Computed values

- TlSbSe (Cm): r2SCAN+rVV10 average nearest-neighbor distance at the 4-coordinate Tl site 3.185 Å